1. Pd2Ni (I4/mmm), (100) surface, 5.4 Å film: HSEsol magnetization M 0.56 μ_B/atom
2. orthorhombic La5In (Cmmm): DFT (r2SCAN) density of states at the Fermi level 1.11 per eV per atom
3. R3m InGaZnO4(11-20) on P3221 SiO2(10-10): r2SCAN+rVV10 shortest interatomic distance across the interface 1.61 Å
4. amorphous LuO1.29N0.14/4H-SiC gate stack: r2SCAN with hybrid band edges (remark: a learned potential made the glass) valence-edge offset (hole barrier) 1.494 eV
5. orthorhombic BaCrO4 (Pnma), p-type transport: r2SCAN with spin–orbit coupling (remark: The holes are so heavy that they may hop rather than move in bands, which the calculation assumes) thermopower at 900 K for a doping level of 1e+18 cm⁻³ 873 μV K⁻¹, thermopower at 900 K for a doping level of 1e+19 cm⁻³ 675 μV K⁻¹, thermopower at 900 K for a doping level of 1e+20 cm⁻³ 477 μV K⁻¹, thermopower at 900 K for a doping level of 1e+21 cm⁻³ 281 μV K⁻¹
6. Cs2MnICl6 (I4/mmm): r2SCAN+U+rVV10 spacing between the uppermost valence band and the next one of like spin 0.00 eV
7. monoclinic Ba6YCu3O11 (Cm): DFT (r2SCAN) elastic stiffness constant C44 33.4 GPa, elastic stiffness constant C55 45.6 GPa, elastic stiffness constant C66 32.4 GPa, elastic stiffness constant C15 -9.2 GPa, elastic stiffness constant C25 2.9 GPa, elastic stiffness constant C35 -8.0 GPa
8. tetragonal Ba2AgAu2 (P4/mbm): DFT (r2SCAN) mean atomic volume 31.1 Å³/atom
9. hexagonal Sc3AlO (P6_3/mmc): MS-PBEl D(E) averaged from about 0.2 eV below to about 0.2 eV above EF 1.043 states/eV per atom
10. monoclinic Ta2NbS6 (C2/m): r2SCAN+rVV10 interband ε2 at 0.5 eV 5.9, interband ε2 at 0.75 eV 2.0, interband ε2 at 1 eV 3.7, interband ε2 at 1.25 eV 15, interband ε2 at 1.5 eV 25, interband ε2 at 2 eV 11
11. orthorhombic Ag2SnSSe2 (Cmc2_1): DFT-PBEsol Voigt–Reuss–Hill shear modulus 13.37 GPa, E_Hill 36.93 GPa, Poisson's ratio from the Hill-averaged bulk and shear moduli 0.382, polycrystalline P-wave velocity 3.511 km/s, polycrystalline transverse sound velocity 1.537 km/s, θD from elastic constants 175.2 K
12. orthorhombic Cs2RbInAs2 (Ibam): r2SCAN+rVV10 density of states effective mass for electrons 0.18 mₑ, 300 K effective density of conduction-band states NC 2e+18 cm⁻³, energy difference between the first and second conduction bands 0.69 eV, hole effective mass mp* 1.4 mₑ, hole density-of-states effective mass 2.2 mₑ, effective valence band density of states (300 K) 8.2e+19 cm⁻³